Calculated properties

r2SCAN meta-GGA run on Au2CuAl (C2/m) finished: interband part of Im ε(ω) at a photon energy of 3 eV = 11, interband part of Im ε(ω) at a photon energy of 5 eV = 5.1
r2SCAN+rVV10 shifted to the HSE06 gap run on orthorhombic CdLaRbSe₃ (Cmcm, #63) finished: threshold energy for direct absorption of 1 per micrometer = 3.01 eV, calculated absorption edge offset above Eg = 0.07 eV, threshold energy for direct absorption of 10 per micrometer = 3.66 eV, α_direct at λ = 589 nm = 0.00 per μm, limiting efficiency of a 0.5-micrometre-thick solar cell based on the direct absorption spectrum = 4.4 %